Calculated properties

DFT (LDA) gives EuGeLi$_{2}$S$_{4}$ (I$\bar{4}$2m) a cell volume V of 302.1 Å³ and a number of formula units Z of 2.

optB86b-vdW gives pyrophanite (MnTiO3) (R-3) a cell volume V (hexagonal axes, 30 atoms) of 320.1 Å³.

MEAM (force field) predicts that intermetallic Y$_{3}$Pd$_{4}$ (R$\bar{3}$) has a cell volume V (hexagonal axes, Z = 6) of 851.2 Å³.

DFT (r2SCAN) gives HPSrZn (P3m1) a cell volume V (4 atoms) of 69.60 Å³.

DFT (r2SCAN) predicts that cobalt rhodium germanide (Co$_{5}$Rh$_{16}$Ge$_{7}$) (P4/mmm) has a cell volume V of 395.6 Å³ and a number of formula units Z of 1.

PET-MAD-S 1.6 (machine-learned potential) gives silver antimonide (Ag$_{4}$Sb) (C2/m) a cell volume V of 190.8 Å³ and a number of formula units Z of 2.

DFT (r2SCAN) gives low-temperature phase BiMn (P6$_{3}$/mmc) a cell volume V (4 atoms) of 97.28 Å³.

hybrid DFT (HSE06) predicts that rutile CrO$_{2}$ has a cell volume V (Z = 2) of 55.74 Å³.

PET-OMAD-S (machine-learned potential) gives C$_{2}$InMgP$_{2}$ (Pmm2) a cell volume V (Z = 1) of 101.6 Å³.

EAM (force field) predicts that NiPt (Pm-3m) has a cell volume V (2 atoms) of 24.63 Å³.

HSEsol predicts that francium thallium scandium chloride (Fr$_{2}$TlScCl$_{6}$) (P2$_{1}$/c) has a cell volume V (Z = 2) of 664.0 Å³ and a volume per atom of 33.20 Å³.

MACE-MPA-0 (machine-learned potential) gives intermetallic V$_{4}$Mn (R$\bar{3}$m) a cell volume V (hexagonal axes, Z = 3) of 191.3 Å³.

HSE12+SOC gives Mg2PdGa3 (Pmm2) a cell volume V (6 atoms) of 105.2 Å³ and a volume per atom of 17.54 Å³.

r²SCAN+rVV10 predicts that rubidium copper bromide (RbCuBr$_{4}$) (P2$_{1}$/c) has a cell volume V (12 atoms) of 371.0 Å³.

DFT (PBE) gives NaAlS2 (P3m1) a cell volume V of 95.40 Å³ and a number of atoms in the cell of 4.

DFT (r2SCAN) predicts that OS$_{3}$Zn$_{4}$ (P$\bar{4}$3m) has a cell volume V (Z = 1) of 138.8 Å³.